According to r2SCAN+rVV10, a-Ta–Si–La–Hf–O (15 at.% Ta, 8 at.% Si, 6.1 at.% La, 2.9 at.% Hf and 68.2 at.% O) (remark: a learned potential made the glass) has a gravimetric density of 6.215 g/cm^3, an elastic modulus of 74.640 GPa, an average cation coordination of 5.481, an average nearest-neighbor bond length of 2.042 Å and an energy of formation of -3.206 eV atom⁻¹.
At the r2SCAN level, PdSi$_{2}$ (space group Fm$\bar{3}$m, cubic) (remark: elastically unstable) shows a volumetric mass density of 5.63 g/cm^3.
At the r2SCAN level, FeSiB amorphous alloy (atomic ratio Fe:Si:B = 80:7:13) (remark: a learned potential made the glass) shows a specific mass of 7.22 g/cm^3.
At the r2SCAN+rVV10 level, La$_{3}$RuAs$_{5}$ (space group Cmce, orthorhombic) (no spin) shows a volumetric mass density of 6.58 g/cm^3, a cohesive energy (E$_{coh}$) of 5.12 eV atom⁻¹ and a DOS at E$_{F}$ of 0.406 per eV per atom.